Ag3Sn4 (C2/m) was studied in PBEsol, where its volume of the unit cell equals 318.2 Å³, its number of formula units Z equals 2 and its volume per atom equals 22.73 Å³.
Re₃Ta₄ (I4/mmm, no. 139) was studied in r2SCAN, where its conventional cell volume equals 230.4 Å³ and its number of atoms in the cell equals 14.
Within PET-OMat-S (machine-learned potential), ordered Hf₀.₅Ti₀.₅O₂ (Pmmm, no. 47) is found to have a conventional cell volume of 141.0 Å³ and a number of atoms in the cell of 12.
SnNiPb (I4₁/acd, no. 142) was studied in PBE, where its unit cell volume equals 1041 Å³ and its number of atoms in the cell equals 48.
Within r2SCAN, GaBi₃Se₆ (Pnma, no. 62) is found to have a cell volume of 1165 Å³ and a number of formula units Z of 4.
Ni₂BiNaO₆ (P312, no. 149) was studied in r2SCAN+U, where its conventional cell volume equals 133.2 Å³ and its number of formula units Z equals 1.
Within r2SCAN, Th₂PbN₂ (I4/mmm, no. 139) is found to have a unit-cell volume of 240.7 Å³ and a number of atoms in the cell of 10.
Pd₂LuBaP₂ (C2/m, no. 12) was studied in MACE-MPA-0 (machine-learned potential), where its unit-cell volume equals 254.1 Å³ and its number of atoms in the cell equals 12.
Within r2SCAN, ThAuSi (P-6m2) is found to have a volume of the unit cell (3 atoms) of 66.78 Å³.
Within r2SCAN, CaAl₂Si₂O₇(OH)₂·H₂O (Pnma, no. 62) is found to have a conventional cell volume of 673.4 Å³ and a number of formula units Z of 4.
Within PET-OMat-S (machine-learned potential), Ba2Sr2Pd (P4/mmm) is found to have a unit cell volume of 246.0 Å³ and a number of atoms in the cell of 5.
(C₇H₁₃N)(CBr₄) (R3m, no. 160) was studied in r2SCAN+D4, where its unit-cell volume (hexagonal axes) equals 980.5 Å³ and its number of formula units Z equals 3.